Simulation summary

rev-vdW-DF2 predicts that rhombohedral ordered WSe1.5S0.5 (space group R3m, No. 160) has a volume of the unit cell (hexagonal axes, 36 atoms) of 720.0 Å³ and a volume per atom of 20.00 Å³.
PET-OMAD-S (machine-learned potential) predicts that orthorhombic Sr2Sc2Se5 (space group Ima2, No. 46) has a conventional cell volume (36 atoms) of 1015 Å³.
r2SCAN meta-GGA gives rhombohedral Sr5VSb4 (space group R3, No. 146) a unit-cell volume (hexagonal axes) of 6064 Å³, a number of atoms in the cell of 180 and a volume per atom of 33.69 Å³.
SevenNet-l3i5 (machine-learned potential) predicts that tetragonal YTaGa (space group P4/nmm, No. 129) has a unit cell volume (Z = 2) of 129.5 Å³ and a volume per atom of 21.59 Å³.
MACE-MPA-0 (machine-learned potential) gives orthorhombic Ba2SrTi2SnO9 (space group Cmmm, No. 65) a volume of the unit cell of 398.7 Å³ and a number of atoms in the cell of 30.
r2SCAN meta-GGA gives orthorhombic Li3CuCl4 (space group Pmn2_1, No. 31) a cell volume V (Z = 2) of 321.8 Å³ and a volume per atom of 20.11 Å³.
DFT (PBEsol) gives tetragonal Ga6P5As (space group P-4m2, No. 115) a unit cell volume (12 atoms) of 246.1 Å³ and a volume per atom of 20.51 Å³.
SevenNet-0 (machine-learned potential) predicts that monoclinic La3NOS2 (space group C2/m, No. 12) has a unit cell volume (Z = 4) of 643.0 Å³ and a volume per atom of 22.96 Å³.
HSE06 hybrid DFT predicts that tetragonal ordered PdIn0.5Ga0.5 (space group P4/mmm, No. 123) has a volume of the unit cell of 64.05 Å³ and a number of atoms in the cell of 4.
r2SCAN meta-GGA predicts that pyrite-type PbO2 (space group Pa-3) has a unit cell volume (12 atoms) of 154.6 Å³.
r²SCAN+rVV10 gives monoclinic Cs2Cu2MgI6 (space group P2_1/m, No. 11) a unit-cell volume (Z = 2) of 811.1 Å³ and a volume per atom of 36.87 Å³.
r2SCAN meta-GGA predicts that orthorhombic BaMnF4 (space group Cmc2_1, No. 36) has a conventional cell volume (24 atoms) of 380.2 Å³ and a volume per atom of 15.84 Å³.
r2SCAN meta-GGA predicts that FeCoPt2 (space group P4/mmm) has a unit-cell volume of 54.60 Å³ and a number of atoms in the cell of 4.
r2SCAN meta-GGA predicts that monoclinic ordered Cd0.5Zn0.5Te (space group C2/m, No. 12) has a cell volume of 213.5 Å³, a number of atoms in the cell of 8 and a volume per atom of 26.69 Å³.
r2SCAN meta-GGA predicts that cubic Sr3BiBr3 (space group Pm-3m, No. 221) has a volume of the unit cell of 271.7 Å³ and a number of formula units Z of 1.
DFT (PBEsol) gives NiGe (space group P4/nmm) a unit-cell volume (Z = 2) of 51.16 Å³.
r²SCAN+D4 gives CuGaSSe (space group I212121) a cell volume (16 atoms) of 318.0 Å³.
PET-OMat-S (machine-learned potential) predicts that orthorhombic MgPtPd4 (space group Cmmm, No. 65) has a cell volume of 185.7 Å³ and a number of formula units Z of 2.
DFT (PBEsol) predicts that tetragonal Sc5Sb4S (space group I4/mmm, No. 139) has a cell volume V of 460.4 Å³ and a number of formula units Z of 2.
MACE-MPA-0 (machine-learned potential) predicts that trigonal Mg4Ta2S9 (space group P-3c1, No. 165) has a cell volume (30 atoms) of 610.6 Å³.
PET-OMat-S (machine-learned potential) predicts that orthorhombic Sr8ZnAg (space group Cmmm, No. 65) has a conventional cell volume of 890.2 Å³ and a number of formula units Z of 2.
PET-OMat-S (machine-learned potential) gives orthorhombic KNaCa2Cl2Br4 (space group Amm2, No. 38) a cell volume (20 atoms) of 611.9 Å³.
r²SCAN+rVV10 gives GaAl2MoTe6 (space group P2/c) a unit cell volume (20 atoms) of 541.2 Å³ and a volume per atom of 27.06 Å³.
r²SCAN+rVV10 predicts that orthorhombic BiSbS2I2 (space group Pmc2_1, No. 26) has a volume of the unit cell of 365.8 Å³ and a number of atoms in the cell of 12.
GFN1-xTB (tight binding) predicts that Cu has a volume of the conventional unit cell (4 atoms) of 55.96 Å³ and a volume per atom of 13.99 Å³.
r2SCAN meta-GGA gives YAgAl3 (space group I-4m2) a volume of the conventional unit cell of 195.8 Å³, a number of atoms in the cell of 10 and a volume per atom of 19.58 Å³.
SOGGA predicts that trigonal NbMo2RuN4 (space group P3m1, No. 156) has a unit cell volume (Z = 1) of 79.32 Å³ and a volume per atom of 9.916 Å³.
r2SCAN meta-GGA gives Sr5B4SeO14 (space group P4/mnc) a unit cell volume (Z = 2) of 588.0 Å³.
r2SCAN meta-GGA gives monoclinic ZnSn2Br6 (space group Cm, No. 8) a unit-cell volume (Z = 2) of 650.9 Å³.
HSE06+D3(BJ) predicts that monoclinic Ta3Te5Se (space group Cm, No. 8) has a unit-cell volume (Z = 2) of 421.7 Å³ and a volume per atom of 23.43 Å³.
DFT (PBE) gives hexagonal V2Al3C4 (space group P6_3/mmc, No. 194) a cell volume of 186.5 Å³ and a number of atoms in the cell of 18.
DFT-LDA predicts that InAlN2 (space group P-6m2) has a volume of the unit cell of 48.99 Å³ and a number of atoms in the cell of 4.